Calculated properties

At the r2SCAN+rVV10 level, TiP2O6F2 [#164] shows a hydrostatic pressure coefficient of the energy gap of 22.1 meV/GPa, a computed dE_g/d ln V of -0.51 eV, a computed derivative of the smallest direct gap with respect to ln V of -0.51 eV and a B of 23.2 GPa.